DFT-r2SCAN gives Nd3TaO7 (Cmcm, orthorhombic) a heat of formation of -3.6 eV/atom.
r2SCAN+rVV10 gives KSmSe2 (R-3m, rhombohedral) a heat of formation of -2.0 eV/atom.
DFT-r2SCAN predicts that ThRhGe (Pnma, orthorhombic) has a heat of formation of -0.9 eV/atom.
DFT-r2SCAN predicts that La8I7 (P-6m2, hexagonal) (spin-unpolarized) has a heat of formation of -1.1 eV/atom.